{"compound": "Re₃Bi gate electrode on amorphous ZrO₂", "method": "r²SCAN with HSE06 band edges", "remark": "a learned potential made the glass; doubtful", "p-SBH [eV]": 3.48}
{"compound": "Co₃In gate electrode on amorphous HfO₂", "method": "r²SCAN with HSE06 band edges", "remark": "a learned potential made the glass; doubtful", "p-SBH [eV]": 3.841}
{"compound": "largely disordered NbNi gate electrode on amorphous Al₂O₃, with 4.5 O/nm² at the interface", "method": "r²SCAN with HSE06 band edges", "remark": "a learned potential made the glass; doubtful", "p-SBH [eV]": 4.143}
{"compound": "largely disordered AlTl gate electrode on amorphous ZrO₂, with 4.5 O/nm² at the interface", "method": "r²SCAN with HSE06 band edges", "remark": "a learned potential made the glass; doubtful", "p-SBH [eV]": 4.215}
{"compound": "crystalline Zr₃YC₄ gate electrode on amorphous HfO₂, with 2 O/nm² at the interface", "method": "r²SCAN with HSE06 band edges", "remark": "a learned potential made the glass; doubtful", "p-SBH [eV]": 4.456}
{"compound": "WZr gate electrode on amorphous HfO₂", "method": "r²SCAN with HSE06 band edges", "remark": "a learned potential made the glass; doubtful", "p-SBH [eV]": 4.35}
{"compound": "Cu₃W gate electrode on amorphous ZrO₂", "method": "r²SCAN with HSE06 band edges", "remark": "a learned potential made the glass; doubtful", "p-SBH [eV]": 3.872}
{"compound": "crystalline Hf gate electrode on amorphous ZrO₂, with 4.5 O/nm² at the interface", "method": "r²SCAN with HSE06 band edges", "remark": "a learned potential made the glass; doubtful", "p-SBH [eV]": 4.397}
{"compound": "NiZr gate electrode on amorphous HfO₂", "method": "r²SCAN with HSE06 band edges", "remark": "a learned potential made the glass; doubtful", "p-SBH [eV]": 4.223}
{"compound": "Ba₃Ni gate electrode on amorphous HfSiO₄", "method": "r²SCAN with HSE06 band edges", "remark": "a learned potential made the glass; doubtful", "p-SBH [eV]": 5.184}
{"compound": "ScW gate electrode on amorphous SiO₂", "method": "r²SCAN with HSE06 band edges", "remark": "a learned potential made the glass; doubtful", "p-SBH [eV]": 5.89}
{"compound": "crystalline Ir3Ni on amorphous HfO2 with 2 O/nm² between them", "method": "r²SCAN with HSE06 band edges", "remark": "a learned potential made the glass; doubtful", "p-SBH [eV]": 2.80}
{"compound": "Pt₃Ba gate electrode on amorphous Al₂O₃", "method": "r²SCAN with HSE06 band edges", "remark": "a learned potential made the glass; doubtful", "p-SBH [eV]": 4.69}
{"compound": "Zr₃Au gate electrode on amorphous HfO₂", "method": "r²SCAN with HSE06 band edges", "remark": "a learned potential made the glass; doubtful", "p-SBH [eV]": 4.379}
{"compound": "As(0001) [R3̄m]/GaF₃(0001) [R3̄c]", "method": "r²SCAN+rVV10 with HSE06 band edges", "remark": "this method failed a lab check: a barrier's change between two metals on one substrate", "p-SBH [eV]": 7.61}
{"compound": "CoIn gate electrode on amorphous HfO₂", "method": "r²SCAN with HSE06 band edges", "remark": "a learned potential made the glass; doubtful", "p-SBH [eV]": 3.835}